compound  space group  case  functional  remark  result
C<sub>5</sub>Si<sub>3</sub>  Cm, No. 8  -  HSE  -  E<sub>form</sub> 0.11 eV per atom
C15 EuAl<sub>2</sub> (110)  -  outermost layer half a layer of Al, subsurface EuAl  r²SCAN  -  specific surface energy 1.14 J/m^2
I4/mmm Ca4Sb2O(001) on Ia-3 Lu2O3(100)  -  -  r2SCAN+rVV10 with HSE06 band edges  -  band offset VBM(film) − VBM(substrate) 3.87 eV; band offset CBM(film) − CBM(substrate) -0.49 eV
SrSeBr  Cmce, No. 64  -  r2SCAN+rVV10  -  density of states at the Fermi level 0.17 per eV per atom
Hf5AlRh4  P4/mmm  -  GGA-PBEsol  -  average DOS within approximately ±0.2 eV of the Fermi level 0.793 states/eV per atom
InGaAl2N4  C2/m  at 5 GPa  PET-MAD-S 1.6+D3(BJ) (machine-learned potential)  -  volume 9.3 A^3/atom
Ag2Au3Sn  P1  -  WC  -  average DOS within approximately ±0.4 eV of the Fermi level 0.273 states/eV per atom
Zr<sub>5</sub>MnZn<sub>4</sub>  P4/mmm, No. 123  -  r²SCAN  -  average atomic basin volume of zirconium from Bader analysis 16.9 Å^3; average atomic basin volume of manganese from Bader analysis 20.2 Å^3; average atomic basin volume of zinc from Bader analysis 20.0 Å^3
T′-Pr2CuO4  I4/mmm  at 600 K  r²SCAN  -  heat-carrier mean free path (median) 5.0 nm; median group velocity of heat-carrying phonons 3.1 km/s; median τ<sub>ph</sub> (heat carriers) 2.3 ps
Ba2TiSe3S  Immm  -  r2SCAN + spin-orbit coupling  The undoped crystal's own electrons and holes change the coefficient by 10 μV/K or more up to 10²⁰ per cm³ at 300 K, up to 10²⁰ at 600 K and up to 10²¹ at 900 K, and the second set's often at heavier doping and lower temperature too. Those values, of which some even have their sign reversed, hang on the gap, and on giving electrons and holes the same relaxation time. r2SCAN usually makes a gap too narrow. HSE06 gives these bands a gap of 0.36 eV  undoped electrical conductivity over relaxation time along the c axis at 300 K 0.36 ×10¹⁸ per Ω m s; undoped electrical conductivity over relaxation time along the c axis at 600 K 1.1 ×10¹⁸ per Ω m s; undoped electrical conductivity over relaxation time along the c axis at 900 K 1.8 ×10¹⁸ per Ω m s
CaNiGa<sub>3</sub> (111)  Pm-3m, No. 221  no spin  r²SCAN  perhaps lowered by a distortion  specific surface energy 0.63 J/m^2
TiCoGe (100)  Pnma, No. 62  9.2 Å film  BEEF-vdW  -  work function φ 3.22 eV
MoO2-type TcO<sub>2</sub>  -  at 300 K  r²SCAN  -  phonon frequency below which 50% of the heat is carried 102 1/cm; phonon frequency below which 90% of the heat is carried 232 1/cm
GaSCl  R3m, No. 160  -  rev-vdW-DF2  -  bulk modulus B<sub>0</sub> 28 GPa
Pd<sub>3</sub>P<sub>2</sub>S<sub>8</sub>  P-3m1, No. 164  at 600 K  r2SCAN+rVV10  -  κ<sub>L</sub>,a 1.4 W/(m K); b-direction phonon thermal conductivity k<sub>ph</sub> 1.4 W/(m K); κ<sub>L</sub>,c 1.1 W/(m K)
C<sub>16</sub>H<sub>14</sub>O<sub>4</sub>  P-1, No. 2  -  r2SCAN+rVV10 shifted to the HSE06 gap  -  refractive index in the long-wavelength limit 1.84; ε<sub>∞</sub> 3.39; optical constant n at 589 nm 1.96; Δn (long-wavelength limit) 0.371; 589 nm birefringence 0.569; ν<sub>d</sub> 5.3
Ti<sub>4</sub>C<sub>3</sub>  C2/m, No. 12  -  r2SCAN+rVV10  -  volume 11.5 A^3/atom
MgCuIn<sub>2</sub>  Cmcm, No. 63  -  r²SCAN  -  bulk modulus B<sub>0</sub> 67 GPa
MgGa<sub>2</sub>GeN<sub>4</sub>  I-42m, No. 121  -  r²SCAN  -  elastic constant C<sub>11</sub> 266 GPa; elastic constant C<sub>12</sub> 132 GPa; elastic constant C<sub>13</sub> 147 GPa; elastic constant C<sub>33</sub> 242 GPa; elastic constant C<sub>44</sub> 152 GPa; elastic constant C<sub>66</sub> 138 GPa
Fe<sub>4</sub>Pt<sub>5</sub>  I4/mmm, No. 139  -  r²SCAN  the magnetic order is undecided  magnetization M 1.66 Bohr magnetons per atom
Cu<sub>2</sub>ZnSiTe<sub>4</sub>(001)/AlSb(110) heterojunction  -  -  r2SCAN+rVV10 with HSE06 band edges  -  band offset VBM(film) − VBM(substrate) 0.10 eV; band offset CBM(film) − CBM(substrate) -0.58 eV
NbCo<sub>4</sub>Ni  F-43m, No. 216  -  r²SCAN  -  CIELAB lightness L* 82; CIE 1976 a* coordinate -3; CIE 1976 b* coordinate 5; CIELAB chroma C* 6
KTlWS<sub>4</sub>  P2<sub>1</sub>/m, No. 11  -  r2SCAN+rVV10  -  computed minimum direct band gap with spin-orbit coupling 2.24 eV
CoPdPt<sub>2</sub>  R-3m, No. 166  -  r²SCAN  -  computed band gap in the presence of spin-orbit coupling 0.00 eV